orthorhombic Rb2Au3Pb [Pmma] by r2SCAN => r2SCAN square-wire resistivity ρ (w = 8 nm, T = 300 K) 98.7 μΩ cm
tetragonal CsAu2In2 [I4/mmm] by r2SCAN => r2SCAN square-wire resistivity ρ (w = 8 nm, T = 300 K) 55.1 μΩ cm